DFT results

| formula | symmetry | functional | result |
|---|---|---|---|
| CdAlBiSe | P3m1, trigonal | r2SCAN+D4 | unit cell volume 120.4 Å³; number of atoms in the cell 4; volume per atom 30.09 Å³ |
| Mg3Al2P4 | C2/c, monoclinic | GGA-PBEsol | unit cell volume (Z = 4) 703.8 Å³ |
| Hg3S2Se | C2/c, monoclinic | r2SCAN+rVV10 | unit cell volume 605.4 Å³; number of atoms in the cell 24 |
| Ga7P2Bi4Sb | R3m, rhombohedral | r2SCAN+SOC | unit cell volume (hexagonal axes, Z = 3) 1181 Å³; volume per atom 28.12 Å³ |